Calculated properties

- BiAl2O3F3 [P31m]: r2SCAN+rVV10 shear modulus 48 GPa, Young's modulus 119 GPa
- ZnAlON [Pmc2_1], Zn-site vacancy: DD-RSH-CAM transition level above valence band (+4/+3) 0.12 eV, transition level below conduction band (+4/+3) 4.34 eV, transition level above valence band (0/-1) 2.42 eV, transition level below conduction band (0/-1) 2.04 eV, transition level above valence band (-1/-2) 2.99 eV, transition level below conduction band (-1/-2) 1.47 eV
- Pt3Ga [I4/mcm]: r2SCAN interband ε2 (3 eV) 15, interband ε2 (5 eV) 7.5
- Ta3Ru [Immm]: PBEsol formation energy -0.24 eV/atom
- Ba2TiMnO6 [Fm-3m], on the lattice of Ba2ZrMnO6: WC net magnetic moment 0.30 μB/atom
- Zr4AlSi [I422]: r2SCAN resistivity times mean free path along worst axis 15.9 ×10⁻¹⁶ Ω m²
- TiCr5Ga2 [P-4m2], at 300 K: r2SCAN (remark: metallic, and in good metals electrons carry most of the heat; the lattice part leaves out scattering by electrons, so may be too high) lattice thermal conductivity (a) 13 W/(m K), lattice thermal conductivity (b) 13 W/(m K), lattice thermal conductivity (c) 12 W/(m K)
- Ti2Ta5 [C2/m]: r2SCAN shear modulus 52 GPa, Young's modulus 142 GPa
- LaScMoO6 [P312]: r2SCAN electron mass (in the ab plane) 5.3 m_e, electron mass (along c) 2.0 m_e
- C16H17N3O4 [P-1], O-site vacancy, site 2i at 0.39 0.95 0.74, in equilibrium with the phases into which the crystal would decompose: r2SCAN+rVV10 with HSE06 band edges (remark: Its formation energy is below zero at every Fermi level, so either the crystal takes up this defect in bulk, or a competing phase that would limit it isn't listed) formation energy with Fermi level in mid gap -0.81 eV
- Sc6Rh5Si [Cmmm]: r2SCAN unscreened plasma energy of free electrons 3.80 eV, least unscreened plasma energy over polarisations 3.60 eV, lowest plasmon 12.65 eV, plasmonic quality −ε1/ε2 at 633 nm 0.51, sunlight absorbed by an opaque piece 41 %, daylight through a 10 nm film 49 %
- ordered AgI0.75Br0.25 [I-42m]: HSE06 calculated band gap 2.44 eV
- FrCmS2 [R-3m]: r2SCAN+rVV10 calculated band gap 2.27 eV
- ScRhGe [P-62m], on the lattice of ScCuGe: TASK density of states within about 0.2 eV of the Fermi level 0.328 states/eV per atom
- LaNbO4 [I41/a], F on O's site: HSE06 transition level above valence band (+1/0) 4.21 eV, transition level below conduction band (+1/0) 1.56 eV
- KTaB2O6 [Pmn2_1]: r2SCAN formation energy -2.77 eV/atom